DFT results

At the WC level, D03 triiron silicide shows a magnetic moment per formula unit of 4.99 μB. At the r2SCAN+rVV10 level, Ba$_3$Li$_{16}$Te$_{11}$ (R-3m) shows a magnetic moment per formula unit of 0.00 μB. At the r2SCAN+rVV10 level, MnZnS$_2$ (P-4m2) shows a magnetic moment per formula unit of 0.00 μB. According to r2SCAN+rVV10, NbBi$_2$O$_5$ (P2) has a magnetic moment per formula unit of 0.00 μB.